Simulation summary

| formula | space group | method | result |
|---|---|---|---|
| AlGeO3 | P-31m, #162 | DFT-r2SCAN | unit cell volume (10 atoms) 116.6 Å³ |
| double perovskite ReBa2LiO6 | - | DFT-r2SCAN | unit cell volume 535.9 Å³; number of atoms in the cell 40 |
| PtHgO2 | R-3m, #166 | MACE-MPA-0 (machine-learned potential) | unit cell volume (hexagonal axes, Z = 3) 186.4 Å³ |
| Al3GaIn2N6 | P31m, #157 | DFT-r2SCAN | unit cell volume 146.4 Å³; number of formula units Z 1; volume per atom 12.20 Å³ |